Calculated properties

| crystal | symmetry | method | remark | result |
|---|---|---|---|---|
| LaSe2 | Pma2, #28 | MACE-MPA-0 (machine-learned potential) | - | cell volume V (Z = 4) 313.9 Å³ |
| Zn23TiSe24 | P3m1, #156 | r²SCAN+rVV10 | - | cell volume V (48 atoms) 1086 Å³ |
| Cm3NbO7 | Cmcm | DFT-r2SCAN | - | cell volume V 627.4 Å³; number of atoms in the cell 44; volume per atom 14.26 Å³ |
| ZrTi3C2 | Pm, #6 | N12 | - | cell volume V (6 atoms) 82.19 Å³ |
| FeNiIr2 | I4/mmm, #139 | DFT-r2SCAN | - | cell volume V 102.9 Å³; number of formula units Z 2 |
| Cd5Hg7S10Se2 | Pm | DFT-PBEsol | - | cell volume V (24 atoms) 619.2 Å³; volume per atom 25.80 Å³ |
| NaHg3 | Pm-3m | DFT-PBEsol | - | cell volume V (4 atoms) 92.94 Å³ |
| FeIr2 | C2/m, #12 | DFT-r2SCAN | - | cell volume V 163.0 Å³; number of atoms in the cell 12; volume per atom 13.58 Å³ |
| BaSe2Te | Cc, #9 | DFT-PBEsol | - | cell volume V 562.3 Å³; number of atoms in the cell 16 |
| CO2 | Cmce, #64 | BEEF-vdW | - | cell volume V 192.7 Å³; number of atoms in the cell 12; volume per atom 16.06 Å³ |
| Cs2ZnSnSe4 | I-42m, #121 | r²SCAN+D3(BJ)+SOC | - | cell volume V 508.1 Å³; number of atoms in the cell 16; volume per atom 31.75 Å³ |
| Sc2Ag3Sb3 | Imm2, #44 | r²SCAN+rVV10 | - | cell volume V 365.9 Å³; number of atoms in the cell 16; volume per atom 22.87 Å³ |
| Ba3Si2GeO9 | R-3m, #166 | DFT (LDA) | - | cell volume V (hexagonal axes, Z = 3) 530.1 Å³ |
| Cd2AlNO2 | Cmc21, #36 | PBEsol+D3(BJ) | - | cell volume V 324.0 Å³; number of formula units Z 4 |
| SrCaLaFe3O9 | P3m1, #156 | SevenNet-l3i5 (machine-learned potential) | - | cell volume V (Z = 1) 177.6 Å³ |
| Ba4N2ClI | R-3m, #166 | PET-OMat-S (machine-learned potential) | - | cell volume V (hexagonal axes) 736.8 Å³; number of formula units Z 3 |
| CsPo | Pbam, #55 | DFT-r2SCAN | - | cell volume V (Z = 4) 388.4 Å³ |
| UPTe | P4/nmm, #129 | BEEF-vdW | doubtful | cell volume V 147.0 Å³; number of atoms in the cell 6; volume per atom 24.51 Å³ |
| Zr2Si3C5 | Imm2, #44 | PET-OMat-S (machine-learned potential) | - | cell volume V (20 atoms) 233.5 Å³ |
| body-centered cubic V | - | DFT-PBEsol | - | cell volume V (2 atoms) 25.92 Å³; volume per atom 12.96 Å³ |
| MoRh2 | Cmcm, #63 | DFT-r2SCAN | - | cell volume V 170.3 Å³; number of atoms in the cell 12; volume per atom 14.19 Å³ |
| HfNiGe | P4/nmm, #129 | optB88-vdW | - | cell volume V 94.61 Å³; number of atoms in the cell 6 |
| PaTc2Sn | Fm-3m, #225 | DFT-r2SCAN | - | cell volume V 297.1 Å³; number of formula units Z 4 |
| vacancy-ordered double perovskite Rb2PtI6 | - | DFT-r2SCAN | - | cell volume V (Z = 4) 1472 Å³ |
| Sr3GeH2 | Cmcm, #63 | DFT-HSE06 | - | cell volume V (Z = 4) 613.5 Å³; volume per atom 25.56 Å³ |
| Ge3As4 | P4/nmm | r²SCAN+rVV10 | - | cell volume V 277.6 Å³; number of formula units Z 2 |
| PuNi5 | P6/mmm, #191 | PET-OMat-S (machine-learned potential) | - | cell volume V (Z = 1) 80.46 Å³; volume per atom 13.41 Å³ |
| ScTiCo4Al2 | P4/mmm | BLYP | - | cell volume V 106.0 Å³; number of atoms in the cell 8; volume per atom 13.25 Å³ |
| HfAlN | P4/nmm | DFT (LDA) | - | cell volume V (6 atoms) 77.91 Å³; volume per atom 12.99 Å³ |
| SrSeO3 | P21/m, #11 | r²SCAN+rVV10 | - | cell volume V (Z = 2) 149.8 Å³; volume per atom 14.98 Å³ |
| Zn4STe3 | P3m1, #156 | DFT-HSE06 | - | cell volume V 213.3 Å³; number of atoms in the cell 8 |
| Ba3MoS6 | P1, #1 | DFT-r2SCAN | - | cell volume V (Z = 8) 2282 Å³; volume per atom 28.53 Å³ |